DFT results

Q: What does r2SCAN+U give for green phase Lu-211?
A: The formation energy is -3.05 eV per atom.

Task: estimate the r2SCAN+rVV10 result for the gallium niobium selenide GaNb<sub>4</sub>Se<sub>9</sub> (P3m1).
Answer: formation energy -0.77 eV per atom

Task: estimate the optB86b-vdW result for skutterudite PrRu4P12.
Answer: formation energy -0.70 eV per atom

Task: estimate the rVV10 result for the Sr-Cu-Sn compound SrCu<sub>2</sub>Sn<sub>2</sub> (C2/m) (remark: doubtful: it includes the strain energy of another functional's geometry).
Answer: formation energy -0.33 eV per atom